First-principles data

Compound & Symmetry & Functional & Calculated band gap [eV] \\
\hline
Ce$_{4}$CBr$_{4}$Cl & C2/m, monoclinic & r2SCAN+U & 0.00 \\